Simulation summary

According to r2SCAN with HSE06's shift, As35Ge13Se52 glass (remark: a learned potential made the glass; this method failed a lab check: Tauc gap, between like materials) has a calculated Tauc optical gap of 1.473 eV. According to r2SCAN with HSE06's shift, As23Si15Te62 glass (remark: a learned potential made the glass; this method failed a lab check: Tauc gap, between like materials) has a calculated Tauc optical gap of 0.848 eV. According to r2SCAN with HSE06's shift, amorphous Ta79Ti21 oxide (remark: a learned potential made the glass) has a calculated Tauc optical gap of 4.441 eV and a refractive index at 633 nm of 2.134. At the r2SCAN with HSE06's shift level, 69.7HfO2–18ZrO2–6.2Al2O3–6.2La2O3 glass (mol%) (remark: a learned potential made the glass) shows a calculated Tauc optical gap of 5.343 eV and a refractive index at 633 nm of 2.062. At the r2SCAN with HSE06's shift level, 65.6ZrO2–28.6TiO2–5.8Y2O3 glass (mol%) (remark: a learned potential made the glass) shows a calculated Tauc optical gap of 4.383 eV and a refractive index at 633 nm of 2.224. According to r2SCAN with HSE06's shift, Ge23Se57Te20 glass (remark: a learned potential made the glass; this method failed a lab check: Tauc gap, between like materials) has a calculated Tauc optical gap of 1.376 eV. According to r2SCAN with HSE06's shift, 81.7SnO2–11.2Al2O3–7.1In2O3 glass (mol%) (remark: a learned potential made the glass) has a calculated Tauc optical gap of 2.488 eV and a refractive index at 633 nm of 2.020. At the r2SCAN with HSE06's shift level, 51.5Ta2O5–48.5SrO glass (mol%) (remark: a learned potential made the glass) shows a calculated Tauc optical gap of 4.865 eV and a refractive index at 633 nm of 1.987.